{"formula": "Ca3Rh4Al12", "sg": "P63/mmc", "xc": "r2SCAN", "mean imaginary dielectric constant ε₂ due to interband transitions at wavelengths of 800 to 2500 nm": 33}
{"formula": "ThCr2Si2-type Ir2SmSi2", "xc": "r2SCAN", "mean imaginary dielectric constant ε₂ due to interband transitions at wavelengths of 800 to 2500 nm": 24}